Simulation summary

PuH$_2$Cl (R$\bar{3}$m) by r²SCAN+rVV10 -> elastic tensor component C$_{11}$ 131 GPa, elastic tensor component C$_{12}$ 30.2 GPa, elastic tensor component C$_{13}$ 9.7 GPa, elastic tensor component C$_{33}$ 42.2 GPa, elastic tensor component C$_{44}$ 10.9 GPa, elastic tensor component C$_{14}$ -3.0 GPa
Ag$_2$AuF (R3m) by r²SCAN -> elastic tensor component C$_{11}$ 128 GPa, elastic tensor component C$_{12}$ 90.5 GPa, elastic tensor component C$_{13}$ 96.7 GPa, elastic tensor component C$_{33}$ 221 GPa, elastic tensor component C$_{44}$ 22.0 GPa, elastic tensor component C$_{14}$ -5.0 GPa
CoMn2Te4 (C2/m) by r²SCAN -> elastic tensor component C$_{44}$ 32.9 GPa, elastic tensor component C$_{55}$ 23.9 GPa, elastic tensor component C$_{66}$ 21.1 GPa, elastic tensor component C$_{15}$ -8.9 GPa, elastic tensor component C$_{25}$ 6.5 GPa, elastic tensor component C$_{35}$ 0.8 GPa
La$_4$SnTe$_2$Se (P2/m) by r²SCAN+rVV10 -> elastic tensor component C$_{44}$ 50.9 GPa, elastic tensor component C$_{55}$ 50.5 GPa, elastic tensor component C$_{66}$ 34.9 GPa, elastic tensor component C$_{15}$ -24.1 GPa, elastic tensor component C$_{25}$ 22.8 GPa, elastic tensor component C$_{35}$ 0.0 GPa
LaGa2Ge2 (P-3m1) by r²SCAN -> elastic tensor component C$_{11}$ 99.4 GPa, elastic tensor component C$_{12}$ 55.0 GPa, elastic tensor component C$_{13}$ 45.7 GPa, elastic tensor component C$_{33}$ 118 GPa, elastic tensor component C$_{44}$ 48.3 GPa, elastic tensor component C$_{14}$ 14.0 GPa
Ca$_2$YIn$_3$ (P4/mmm) by r²SCAN -> elastic tensor component C$_{11}$ 56.6 GPa, elastic tensor component C$_{12}$ 42.0 GPa, elastic tensor component C$_{13}$ 35.7 GPa, elastic tensor component C$_{33}$ 59.5 GPa, elastic tensor component C$_{44}$ 42.7 GPa, elastic tensor component C$_{66}$ 45.4 GPa
LaMg$_2$NbN$_4$ (Pmn2$_1$) by r²SCAN -> elastic tensor component C$_{11}$ 197 GPa, elastic tensor component C$_{12}$ 110 GPa, elastic tensor component C$_{13}$ 107 GPa, elastic tensor component C$_{22}$ 131 GPa, elastic tensor component C$_{23}$ 74.7 GPa, elastic tensor component C$_{33}$ 165 GPa
Mg$_3$In$_4$Ga (I4/mmm) by r²SCAN -> elastic tensor component C$_{11}$ 59.9 GPa, elastic tensor component C$_{12}$ 42.9 GPa, elastic tensor component C$_{13}$ 35.7 GPa, elastic tensor component C$_{33}$ 74.8 GPa, elastic tensor component C$_{44}$ 11.3 GPa, elastic tensor component C$_{66}$ 15.8 GPa
C$_{12}$H$_{16}$CaK$_2$N$_{12}$O$_{16}$ (C2/m) by r²SCAN+rVV10 -> elastic tensor component C$_{44}$ 2.2 GPa, elastic tensor component C$_{55}$ 27.2 GPa, elastic tensor component C$_{66}$ 2.7 GPa, elastic tensor component C$_{15}$ 21.5 GPa, elastic tensor component C$_{25}$ 11.0 GPa, elastic tensor component C$_{35}$ 11.1 GPa
IrB$_2$ (Pmmn) by r²SCAN -> elastic tensor component C$_{11}$ 374 GPa, elastic tensor component C$_{12}$ 248 GPa, elastic tensor component C$_{13}$ 150 GPa, elastic tensor component C$_{22}$ 439 GPa, elastic tensor component C$_{23}$ 171 GPa, elastic tensor component C$_{33}$ 709 GPa
MnAl$_2$Si (P6$_3$/mmc) by r²SCAN -> elastic tensor component C$_{11}$ 257 GPa, elastic tensor component C$_{12}$ 119 GPa, elastic tensor component C$_{13}$ 45.7 GPa, elastic tensor component C$_{33}$ 259 GPa, elastic tensor component C$_{44}$ 88.4 GPa
LaI$_2$ (I4/mmm) by r²SCAN+rVV10 -> elastic tensor component C$_{11}$ 81.3 GPa, elastic tensor component C$_{12}$ 22.9 GPa, elastic tensor component C$_{13}$ 9.1 GPa, elastic tensor component C$_{33}$ 26.7 GPa, elastic tensor component C$_{44}$ 10.2 GPa, elastic tensor component C$_{66}$ 31.9 GPa
Na$_2$HP$_3$O$_9$ (P$\bar{1}$) by r²SCAN -> elastic tensor component C$_{44}$ 13.4 GPa, elastic tensor component C$_{55}$ 12.8 GPa, elastic tensor component C$_{66}$ 19.2 GPa, elastic tensor component C$_{14}$ 2.8 GPa, elastic tensor component C$_{15}$ -5.1 GPa, elastic tensor component C$_{16}$ 3.8 GPa
FeB-type YPt (Pnma) by r²SCAN -> elastic tensor component C$_{11}$ 129 GPa, elastic tensor component C$_{12}$ 97.3 GPa, elastic tensor component C$_{13}$ 77.5 GPa, elastic tensor component C$_{22}$ 157 GPa, elastic tensor component C$_{23}$ 109 GPa, elastic tensor component C$_{33}$ 164 GPa
CrP$_4$O$_{12}$ (P$\bar{1}$) by r²SCAN+U -> elastic tensor component C$_{24}$ 6.1 GPa, elastic tensor component C$_{25}$ 3.7 GPa, elastic tensor component C$_{26}$ -17.6 GPa, elastic tensor component C$_{34}$ -1.3 GPa, elastic tensor component C$_{35}$ -16.4 GPa, elastic tensor component C$_{36}$ -11.2 GPa
CsMgPO$_4$ (P2$_1$/c) by r²SCAN -> elastic tensor component C$_{11}$ 84.7 GPa, elastic tensor component C$_{12}$ 32.7 GPa, elastic tensor component C$_{13}$ 29.3 GPa, elastic tensor component C$_{22}$ 43.4 GPa, elastic tensor component C$_{23}$ 32.0 GPa, elastic tensor component C$_{33}$ 66.3 GPa